{"formula": "BaSi4O9", "sg": "#150", "case": "Ba vacancy defect (Vac_Ba), at the chemical potential limit most favorable to the defect", "xc": "r²SCAN with HSE06 band edges", "remark": "further charges may be stable", "formation energy (E_F = E_g/2) [eV]": 1.36}
{"formula": "V3Fe3C", "sg": "#227", "xc": "r²SCAN", "m(V) [μ_B]": -0.60, "m(C) [μ_B]": 0.10}
{"formula": "VS", "sg": "#62", "case": "ε_[100] = +1.6%, uniaxial", "xc": "r²SCAN", "density of states within about 0.2 eV of the Fermi energy [states/eV per atom]": 0.893}
{"formula": "LiZnInSe3", "sg": "#8", "xc": "PBEsol", "average Li-site bond length (4 nearest neighbors) [Å]": 2.511}
{"formula": "V2WS6", "sg": "#12", "xc": "r²SCAN+rVV10", "density of electronic states at ε_F [per eV per atom]": 0.23}
{"formula": "CaLu3CO3", "sg": "#221", "xc": "r²SCAN", "spectral width of the transparent region above the lowest plasmon frequency [eV]": 0.00, "hyperbolic window width ΔE [eV]": 0.00, "C*_ab": 14, "L*": 44, "CIE a*": -7, "CIELAB b*": -12}
{"formula": "HgBeS2", "sg": "#122", "case": "S vacancy defect (Vac_S), at the chemical potential limit most favorable to the defect", "xc": "r²SCAN with HSE06 band edges", "remark": "further charges may be stable", "charge-state +2 formation energy (E_F at the VB maximum) [eV]": -0.64, "charge-state +1 formation energy (E_F at the VB maximum) [eV]": 0.82, "charge-state 0 formation energy (E_F at the VB maximum) [eV]": 1.32, "charge-state -1 formation energy (E_F at the VB maximum) [eV]": 3.87, "charge-state -2 formation energy (E_F at the VB maximum) [eV]": 6.27}
{"formula": "CaIr2Si2", "sg": "#129", "xc": "r²SCAN", "formation enthalpy [eV/atom]": -0.97}